Calculated properties

We ran HSEsol+SOC on the (110) surface of LaRhP (I41md) (5.8 Å film) and found that its electron work function is 3.37 eV. When a (001)-oriented surface of TiIrZn2 (No. 11) (10.0 Å film) is calculated with PBEsol, the electron work function is 4.54 eV. When a (10-12)-oriented surface of HoAgSn (No. 186) (half a layer of Ag termination above Sn and 2 Ho) is calculated with r2SCAN, the electron work function is 3.70 eV. We ran r2SCAN on a (0001)-oriented surface of CeB2C (No. 166) (half a layer of Ce termination above Ce and B6C3) and found that its electron work function is 2.49 eV. We ran r2SCAN on a (0001)-oriented surface of Ti5Al2C3 MAX phase (Al termination above Ti and C) and found that its electron work function is 4.25 eV. We ran r2SCAN on a (100)-oriented surface of CuAg5 (No. 123) (3 Ag termination above CuAg2) and found that its electron work function is 4.21 eV. When the (21-30) surface of YRu2 (P63/mmc) is calculated with r²SCAN+rVV10, the electron work function is 3.73 eV. When the (20-21) surface of YRu3B2 (P6/mmm) is calculated with r2SCAN, the electron work function is 3.92 eV. We ran r2SCAN on a (001)-oriented surface of ZrPdSi (No. 62) (Pd termination above Si) and found that its electron work function is 4.15 eV. When a (110)-oriented surface of Ta4MoVC6 (No. 12) (8.8 Å film) is calculated with LDA, the electron work function is 3.81 eV. We ran PBEsol on a (110)-oriented surface of Pt3Zn2 (No. 123) (6.0 Å film) and found that its electron work function is 5.16 eV. We ran r2SCAN on the (01-11) surface of Sr3Mg2Cu2As4 (P-3m1) (ending in Sr (out of SrAs) over Cu, As (out of SrAs) and As) and found that its electron work function is 2.27 eV.